First-principles data

compound; space group; case; theory; remark; result
Cr2 Fe1 O6; #136; -; r2SCAN+U; -; formation energy -1.8 eV/atom
NbNS4; P-1; -; vdW-DF-cx; -; formation energy -0.6 eV/atom
Bi1 Br2 Cr1 S2; #25; +3.6% axial strain in the [010] direction; rev-vdW-DF2; -; "longest distance from Br to its first shell of neighbours 2.911 Å; mean transverse strain -1.586 %"
delafossite ScCuO2; #166; +1% biaxial strain parallel to (10-10); DFT (PBEsol); -; "lowest optical phonon at the zone centre (negative if imaginary) 133.7 cm⁻¹; lattice thermal conductivity across the c axis at 300 K 15.92 W/(m K)"
O4 Rb2 W1; #12; -; DFT-LDA; -; magnetic moment 0.0 μB/atom
Os1 Re3; #223; -; DFT (r2SCAN); -; density of states within about 0.2 eV of the Fermi level 0.777 states/eV per atom
C2 Hf1 Ta1; #123; superlattice with 1/1 periodicity; DFT (r2SCAN); -; volume 12 Å³/atom
Ag2 O9 Si4; #1; -; DFT (r2SCAN); -; "density 3.41 g/cm³; cohesive energy 5.73 eV/atom"
O1 V1; #59; -; r2SCAN fit to orders; -; "magnon bandwidth by the fit to orders 340 meV; Curie-Weiss temperature by the fit to orders -2899 K; magnon speed by the fit to orders 99.6 km/s"
ErPtSb; F-43m; -; r2SCAN+rVV10; 4f moments left out; magnetic moment 0.0 μB/atom
Hg1 S2 Ta1; #187; -; DFT-LDA; -; formation energy -0.9 eV/atom
C1 Ge3; #156; at 8 gigapascals; GFN1-xTB (tight binding); -; density of states within about 0.2 eV of the Fermi level 0.079 states/eV per atom